Computed values

Within optB86b-vdW, cotunnite-type CaH₂ [Pnma] is found to have a unit-cell volume (Z = 4) of 139.2 Å³. YP₅ [P2₁/m] was studied in DFT (r2SCAN), where its cell volume V (Z = 2) equals 244.7 Å³.